1. BiBrMoO₄ (space group C2/m, No. 12): r2SCAN + SOC magnitude of the valence-band spin splitting 0.00 meV, valence-band spin-splitting coefficient α 0.00 eV Å, conduction-band spin splitting 0.00 meV, k-linear conduction-band spin-splitting coefficient 0.00 eV Å
2. NiPSc (space group Pnma, No. 62), p-type conduction: HSE06 + SOC thermopower S with 1e+18 carriers/cm³ at 900 K -20 μV K⁻¹, thermopower S with 1e+19 carriers/cm³ at 900 K -16 μV K⁻¹, thermopower S with 1e+20 carriers/cm³ at 900 K 20 μV K⁻¹, thermopower S with 1e+21 carriers/cm³ at 900 K 59 μV K⁻¹
3. O₆Pd₃Y (space group Cmmm, No. 65): DFT (r2SCAN) average volume per atom 12 A^3/atom
4. CLa₃Te₂ (space group C2/c, No. 15): r2SCAN+rVV10 average partial charge on lanthanum by Bader partitioning 1.56 e, average partial charge on carbon by Bader partitioning -2.04 e, average partial charge on tellurium by Bader partitioning -1.32 e
5. 4H-CSi (space group P6₃mc, No. 186), Cl_C–Si_C center: hybrid DFT (HSE06) association energy (Cl_C³⁺ + Si_C⁰ -> (Cl_C–Si_C)³⁺, > 0 is attractive) 0.04 eV, association energy (Cl_C²⁺ + Si_C⁰ -> (Cl_C–Si_C)²⁺, > 0 is attractive) 0.02 eV, association energy (Cl_C¹⁺ + Si_C⁰ -> (Cl_C–Si_C)¹⁺, > 0 is attractive) 0.00 eV, association energy (Cl_C⁰ + Si_C⁰ -> (Cl_C–Si_C)⁰, > 0 is attractive) -0.07 eV, association energy (Cl_C¹⁻ + Si_C⁰ -> (Cl_C–Si_C)¹⁻, > 0 is attractive) -0.06 eV
6. CuF₆InMg (space group P4₂nm, No. 102): DFT (r2SCAN) Re εr at 633 nm wavelength 2.2, imaginary part of the dielectric constant at a wavelength of 633 nm 0.97
7. BaAg3In2 (space group Cmcm): DFT (r2SCAN) calculated bandgap 0.0 eV
8. AlBa₂Ge₂ (space group Ibam, No. 72): DFT (r2SCAN) average energy of a set of vacancies 1.20 eV